Calculated properties

Crystal; Symmetry; Case; Functional; Result
Be2GaPN4; Pmn21; -; r2SCAN; ΔEf -1.04 eV per atom
CsV(SO4)2; #147; absolute temperature 300 K; r²SCAN+U; median heat-carrier speed in the most thermally conductive direction 1.9 km s⁻¹